When RuCu (P4/mmm, #123) is calculated with DFT-r2SCAN, the cell volume V is 25.59 Å³ and the number of atoms in the cell is 2. When Cd$_2$TiSiO$_6$ (Fm$\bar{3}$m, #225) is calculated with DFT-PBEsol, the unit cell volume (Z = 4) is 404.1 Å³. We ran PET-OMAD-S (machine-learned potential) on Ta2GaSi (R3m) (remark: doubtful: it relaxed to a cell whose proportions differ from the given one's by over 8%) and found that its unit cell volume (hexagonal axes) is 207.1 Å³, its number of atoms in the cell is 12 and its volume per atom is 17.25 Å³. When SrPd$_2$AsBi (I4mm, #107) is calculated with PET-MAD-S 1.6 (machine-learned potential), the volume of the unit cell is 229.3 Å³ and the number of atoms in the cell is 10. When clinopyroxene-type LiVO$_3$ is calculated with DFT-r2SCAN, the volume of the conventional unit cell is 464.8 Å³, the number of atoms in the cell is 40 and the volume per atom is 11.62 Å³. We ran DFT-r2SCAN on Ac$_2$PdPt (Amm2, #38) and found that its conventional cell volume is 224.3 Å³ and its number of atoms in the cell is 8. When InGa$_3$As$_4$ (Amm2, #38) is calculated with PET-OMAD-S+D3(BJ) (machine-learned potential), the conventional cell volume is 373.4 Å³, the number of formula units Z is 2 and the volume per atom is 23.34 Å³. When Cs$_2$AgSbF$_6$ (Fm$\bar{3}$m, #225) is calculated with LAK, the unit cell volume (40 atoms) is 800.2 Å³ and the volume per atom is 20.01 Å³. When Ni6GeSi (Fm-3m) is calculated with DFT-r2SCAN, the unit cell volume is 342.7 Å³ and the number of formula units Z is 4. We ran PET-OMat-S (machine-learned potential) on TiTaC$_2$ (R$\bar{3}$m, #166) and found that its cell volume (hexagonal axes, Z = 3) is 128.9 Å³. When Sb$_2$O$_3$ (Pccn, #56) is calculated with DFT-PBEsol, the unit cell volume (20 atoms) is 323.6 Å³ and the volume per atom is 16.18 Å³. We ran GFN1-xTB (tight binding) on Al$_3$P$_2$As (P3m1, #156) and found that its unit cell volume is 128.7 Å³ and its number of formula units Z is 1. We ran r2SCAN+rVV10 on NaZr$_2$Pt$_3$Sb$_3$ (Imm2, #44) and found that its unit cell volume is 389.2 Å³, its number of formula units Z is 2 and its volume per atom is 21.62 Å³. We ran r2SCAN+rVV10 on Fr$_2$Al$_2$Sb$_3$ (C2/m, #12) and found that its cell volume V is 1046 Å³ and its number of formula units Z is 4. We ran DFT-r2SCAN on CuMnO(PO$_4$) (C2/c, #15) and found that its unit cell volume is 347.5 Å³ and its number of formula units Z is 4. We ran BEEF-vdW on Nb$_2$O$_5$ (P4$_2$/m, #84) and found that its cell volume V is 195.0 Å³, its number of atoms in the cell is 14 and its volume per atom is 13.93 Å³. We ran r2SCAN+rVV10 on NiPtSe$_4$ (P1, #1) and found that its cell volume is 467.3 Å³ and its number of formula units Z is 4. When Cd$_4$Ca$_4$AsP$_3$Cl$_4$ (P$\bar{6}$m2, #187) is calculated with PBE+D4, the cell volume V is 438.9 Å³, the number of atoms in the cell is 16 and the volume per atom is 27.43 Å³. We ran DFT-r2SCAN on AlBr$_2$I (Cmcm, #63) and found that its unit cell volume (Z = 4) is 523.1 Å³. When Mg$_2$NiAu (Fm$\bar{3}$m, #225) is calculated with DFT (LDA), the cell volume V (Z = 4) is 238.0 Å³ and the volume per atom is 14.87 Å³. When Ni3Cu (C2/m) is calculated with EAM (force field), the conventional cell volume (8 atoms) is 88.86 Å³ and the volume per atom is 11.11 Å³. When Cu$_2$Al$_3$ (P$\bar{3}$m1, #164) is calculated with DFT-r2SCAN, the cell volume V (Z = 1) is 72.70 Å³. We ran DFT-PBEsol on CuNiAl3 (P3m1) and found that its volume of the conventional unit cell is 69.70 Å³ and its number of formula units Z is 1. We ran DFT-r2SCAN on parsonsite (Pb$_2$UO$_2$(PO$_4$)$_2$) and found that its cell volume is 465.9 Å³ and its number of formula units Z is 2. We ran DFT-r2SCAN on LiAlO$_2$ (P6$_3$/mmc, #194) and found that its unit cell volume is 77.57 Å³ and its number of formula units Z is 2. When orthorhombic tridymite (SiO2) (C2221) is calculated with non-SCC DFTB (tight binding), the unit cell volume is 333.8 Å³ and the number of formula units Z is 8. We ran DFT-PBE on Ba$_2$TiSnO$_6$ (P4/mmm, #123) and found that its volume of the unit cell is 137.8 Å³ and its number of formula units Z is 1. When ThO2 (Fm-3m) is calculated with PET-MAD-S 1.6+D3(BJ) (machine-learned potential), the unit-cell volume (12 atoms) is 174.5 Å³. We ran DFT-PBEsol on MoPt3 (P63/mmc) and found that its unit cell volume is 120.0 Å³ and its number of atoms in the cell is 8. When Mo$_2$Au (I4/mmm, #139) is calculated with mBEEF, the volume of the unit cell (Z = 2) is 94.10 Å³ and the volume per atom is 15.68 Å³. When PbAl$_2$HfO$_6$ (P4/mmm, #123) is calculated with MACE-MPA-0+D3(BJ) (machine-learned potential), the cell volume V (10 atoms) is 103.0 Å³ and the volume per atom is 10.30 Å³. We ran r2SCAN+U on Rb$_2$Ra$_2$Mn$_3$TeO$_{12}$ (P$\bar{3}$m1, #164) and found that its cell volume (Z = 1) is 306.4 Å³.